{"formula": "PbGe₄SSe₄", "sg": "#160", "xc": "PBEsol", "unit cell volume (hexagonal axes, Z = 3) [Å³]": 676.4}
{"formula": "Sc₃NTe₃", "sg": "#189", "xc": "PET-OMat-S (machine-learned potential)", "unit cell volume [Å³]": 172.2, "number of formula units Z": 1}
{"formula": "Al₃Ag₂CuY₃", "sg": "#189", "xc": "PET-MAD-S 1.6 (machine-learned potential)", "volume of the unit cell [Å³]": 186.4, "number of atoms in the cell": 9}
{"formula": "rutile manganous fluoride", "xc": "BEEF-vdW", "unit cell volume [Å³]": 83.52, "number of atoms in the cell": 6}
{"formula": "Ir₃Zr₅N", "sg": "#123", "xc": "r2SCAN", "unit cell volume [Å³]": 154.6, "number of formula units Z": 1}
{"formula": "SnGaNiSr₆", "sg": "#71", "xc": "PBE", "volume of the conventional unit cell [Å³]": 1308, "number of atoms in the cell": 36, "volume per atom [Å³]": 36.32}
{"formula": "K8FeSb7S16", "sg": "C2", "xc": "r²SCAN+rVV10", "unit cell volume [Å³]": 1834, "number of formula units Z": 2}
{"formula": "MoV", "sg": "#65", "xc": "r2SCAN", "unit cell volume (Z = 2) [Å³]": 57.60, "volume per atom [Å³]": 14.40}
{"formula": "ordered In₀.₆Al₀.₄As₀.₆Sb₀.₄", "sg": "#160", "xc": "r2SCAN", "conventional cell volume (hexagonal axes) [Å³]": 864.7, "number of atoms in the cell": 30}
{"formula": "Zn2SSe", "sg": "Amm2", "xc": "rev-vdW-DF2", "volume of the conventional unit cell [Å³]": 160.1, "number of formula units Z": 2}
{"formula": "HfNiBi₂O₆", "sg": "#14", "xc": "r²SCAN+U+rVV10", "conventional cell volume [Å³]": 253.6, "number of formula units Z": 2, "volume per atom [Å³]": 12.68}
{"formula": "Al₄CuAg₂", "sg": "#8", "xc": "PBEsol", "conventional cell volume (Z = 2) [Å³]": 216.3, "volume per atom [Å³]": 15.45}